{"compound": "K-Ga-Al-Sn compound K2GaAlSn4", "space_group": "P21, No. 4", "method": "DFT (r2SCAN)", "volume of the unit cell [Å³]": 468.3, "number of formula units Z": 2, "volume per atom [Å³]": 29.27}
{"compound": "Cu-In-Sn compound CuInSn2", "space_group": "P-3m1, No. 164", "method": "PET-OMat-S (machine-learned potential)", "volume of the conventional unit cell [Å³]": 97.83, "number of formula units Z": 1}
{"compound": "WC-type ZrTe", "method": "DFT (LDA)", "unit cell volume (Z = 1) [Å³]": 45.91, "volume per atom [Å³]": 22.96}
{"compound": "NbRbOI4", "space_group": "C2, No. 5", "method": "DFT (r2SCAN)", "unit cell volume (Z = 2) [Å³]": 509.9}
{"compound": "Ti2Tb2O5S2", "space_group": "I4/mmm, No. 139", "method": "r²SCAN+rVV10", "volume of the unit cell [Å³]": 324.9, "number of atoms in the cell": 22}
{"compound": "Nb-Au compound NbAu2", "space_group": "P6/mmm, No. 191", "method": "revPBE+D3", "unit cell volume [Å³]": 49.89, "number of formula units Z": 1}
{"compound": "Ag-La-Y compound AgLa2Y", "space_group": "P4mm, No. 99", "method": "DFT (LDA)", "volume of the unit cell [Å³]": 109.6, "number of atoms in the cell": 4}
{"compound": "Ag-Zn-Bi compound AgZnBi", "space_group": "C2/m, No. 12", "method": "hybrid DFT (HSE06)", "cell volume V [Å³]": 275.2, "number of formula units Z": 4}